As2KLiMg2 (P4mm, tetragonal) by PET-OMAD-S (machine-learned potential) -> lowest zone-centre optic mode frequency (negative when imaginary) 36.17 cm^-1
Au2Ti3Zr3 (R32, rhombohedral) by PET-MAD-S 1.6 (machine-learned potential) -> lowest zone-centre optic mode frequency (negative when imaginary) 84.08 cm^-1
Ba2CuFO2 (R-3m, rhombohedral) by r2SCAN+D3(BJ)-ATM -> lowest zone-centre optic mode frequency (negative when imaginary) 51.01 cm^-1, direction-averaged optical dielectric constant 3.520, mean long-wavelength refractive index 1.876, optical birefringence (extraordinary minus ordinary) -0.134
As2O6Ra (P-31m, trigonal) by r2SCAN meta-GGA -> lowest zone-centre optic mode frequency (negative when imaginary) 81.43 cm^-1, direction-averaged optical dielectric constant 3.322, mean long-wavelength refractive index 1.823, optical birefringence (extraordinary minus ordinary) -0.093
AgF6K (R-3m, rhombohedral), P = 1.5 GPa by DFT-LDA -> lowest zone-centre optic mode frequency (negative when imaginary) -67.79 cm^-1, direction-averaged optical dielectric constant 3.520, mean long-wavelength refractive index 1.876
AgAlMg4 (I422, tetragonal) by DFT (PBEsol) -> lowest zone-centre optic mode frequency (negative when imaginary) 100.7 cm^-1, basal-plane resistivity due to electron-phonon scattering at room temperature 9.573 μΩ·cm, c-axis resistivity due to electron-phonon scattering at room temperature 10.09 μΩ·cm, λ 0.378, electronic mean free path at room temperature 12.47 nm
alpha-SnS (Pnma), -0.75% uniaxial strain along [010] by PET-MAD-S 1.6 (machine-learned potential) -> lowest zone-centre optic mode frequency (negative when imaginary) 33.73 cm^-1
FePt2Hg (P4/mmm), on the lattice of FePt2Zn by DFT (PBEsol) -> lowest zone-centre optic mode frequency (negative when imaginary) 100.8 cm^-1
CdPb2As2 (R-3m), on the lattice of CdSn2As2 by rVV10 -> lowest zone-centre optic mode frequency (negative when imaginary) 50.07 cm^-1
Ni2In (Fd-3m) by HSE06 hybrid DFT -> lowest zone-centre optic mode frequency (negative when imaginary) 84.25 cm^-1
HfGe2 (Cmcm), +2% uniaxial strain along [001], other dimensions held by MACE-MPA-0 (machine-learned potential) -> lowest zone-centre optic mode frequency (negative when imaginary) 76.61 cm^-1
PbSi5 (C2/m) by r2SCAN meta-GGA -> lowest zone-centre optic mode frequency (negative when imaginary) 41.32 cm^-1
B19 MoIr (Pmma) by DFT (PBEsol) -> lowest zone-centre optic mode frequency (negative when imaginary) 110.9 cm^-1
RbTl2NbSe4 (I-42m), at 2 GPa by r2SCAN meta-GGA -> lowest zone-centre optic mode frequency (negative when imaginary) 24.82 cm^-1
C2Nb2Ta (Immm, orthorhombic) by DFT (PBEsol) -> lowest zone-centre optic mode frequency (negative when imaginary) 158.2 cm^-1, λ 0.287, electronic mean free path at room temperature 9.772 nm
HfPdTi (P4/nmm, tetragonal), lattice fixed to that of HfTiCu by MACE-MPA-0 (machine-learned potential) -> lowest zone-centre optic mode frequency (negative when imaginary) 70.94 cm^-1
Au2BiNi3 (P-6m2, hexagonal) by optB88-vdW -> lowest zone-centre optic mode frequency (negative when imaginary) 14.79 cm^-1
AlB2-type yttrium disilicide, +1.6% uniaxial strain parallel to [0001] by r2SCAN meta-GGA -> lowest zone-centre optic mode frequency (negative when imaginary) 115.7 cm^-1
LuCuOS (P4/nmm), at 5 GPa by DFT (PBEsol) -> lowest zone-centre optic mode frequency (negative when imaginary) 60.92 cm^-1, direction-averaged optical dielectric constant 7.763, mean long-wavelength refractive index 2.786
Pt5Rh (Cmmm, orthorhombic), +3% equibiaxial strain in (010), other strain components zero by r2SCAN meta-GGA -> lowest zone-centre optic mode frequency (negative when imaginary) 89.54 cm^-1
Au2SrZn2Zr (P-3m1, trigonal) by DFT (PBEsol) -> lowest zone-centre optic mode frequency (negative when imaginary) 64.85 cm^-1, basal-plane resistivity due to electron-phonon scattering at room temperature 24.70 μΩ·cm, c-axis resistivity due to electron-phonon scattering at room temperature 94.16 μΩ·cm, λ 0.441, electronic mean free path at room temperature 5.213 nm
AlMnRuZr (F-43m, cubic) by DFT (PBEsol) -> lowest zone-centre optic mode frequency (negative when imaginary) 191.7 cm^-1
AuCNiY2 (P4/mmm, tetragonal) by MACE-MPA-0 (machine-learned potential) -> lowest zone-centre optic mode frequency (negative when imaginary) 42.42 cm^-1
In4Sr (I4/mmm, tetragonal), lattice fixed to that of KIn4 by PET-MAD-S 1.6 (machine-learned potential) -> lowest zone-centre optic mode frequency (negative when imaginary) 22.52 cm^-1
FeSe2Zn (P-4m2, tetragonal) by DFT-LDA (remark: not the ground state) -> lowest zone-centre optic mode frequency (negative when imaginary) 107.5 cm^-1
ZrPtS3Te (P3m1), -1% biaxial strain in the (0001) plane by rVV10 -> lowest zone-centre optic mode frequency (negative when imaginary) 27.92 cm^-1
AgAl2LiSe4 (I-42m, tetragonal), +5.4% shear, axes [110] and [001] by DFT (PBEsol) -> lowest zone-centre optic mode frequency (negative when imaginary) 53.61 cm^-1, direction-averaged optical dielectric constant 6.121, mean long-wavelength refractive index 2.474